DFT results

When ZnAu3Ag4 [P4/mmm, tetragonal] (start: r²SCAN) is calculated with G₀W₀@r²SCAN, the lifetime of electrons at 2 eV by G0W0 is 14.4 fs, the inelastic mean free path of electrons at 2 eV by G0W0 is 19.7 nm, the lifetime of holes at 2 eV by G0W0 is 18.0 fs, the inelastic mean free path of holes at 2 eV by G0W0 is 14.5 nm and the inelastic mean free path of electrons at 5 eV by G0W0 is 4.3 nm.